First-principles data

When Tb3GaO6 [Cmc2_1, no. 36] is calculated with r2SCAN meta-GGA (remark: 4f levels left out), the E_above_hull is 0.0 meV atom⁻¹ and the ρ_calc is 7.95 g cm⁻³.